Simulation summary

* Al₃ZnTa₂ (space group P6₃/mmc, No. 194): r2SCAN energy above hull 35 meV/atom, cohesive energy 5.01 eV/atom, states at Fermi level 0.30 per eV per atom, unenhanced Sommerfeld coefficient 4.26 mJ/(mol K²), density 9.26 g/cm³, formation energy with spin-orbit coupling -0.314 eV/atom
* Nb₂Hf₂CN₃ (space group P2/m, No. 10): PBEsol+DMFT electronic heat capacity coefficient γ 7.984 mJ/(mol K²)